DFT results

* SiO2 (space group I-42d, No. 122), gallium on the silicon site (Ga(Si)), 1 in 16: DFT (PBEsol) total spin moment per cell 1 Bohr magnetons, largest local magnetic moment (spin contribution) 0.115 Bohr magnetons